Computed values

La2AgCuSi2 (space group P-6m2) was studied in r2SCAN, where its volume of the conventional unit cell equals 135.9 Å³ and its number of formula units Z equals 1. Within LDA, As1 Cu1 In2 S2 (space group No. 119) is found to have a volume of the unit cell of 273.6 Å³ and a number of atoms in the cell of 12. Au1 Ni3 Sn3 (space group No. 8) was studied in PET-OMat-S (machine-learned potential), where its cell volume equals 247.2 Å³ and its number of formula units Z equals 2. Ba3HfSe5 (space group P-1) was studied in r2SCAN, where its unit cell volume (Z = 2) equals 593.6 Å³. Ga2 Ni1 Zr6 (space group No. 189) was studied in HSE06, where its cell volume (9 atoms) equals 179.5 Å³ and its volume per atom equals 19.94 Å³. face-centered cubic molybdenum was studied in PBE, where its unit-cell volume equals 64.33 Å³, its number of atoms in the cell equals 4 and its volume per atom equals 16.08 Å³. InSnSeCl (space group Cmcm) was studied in vdW-DF3-opt2, where its unit cell volume equals 446.9 Å³ and its number of formula units Z equals 4. SnSi5Ge4 (space group Imm2) was studied in HSE12, where its unit cell volume (20 atoms) equals 446.4 Å³.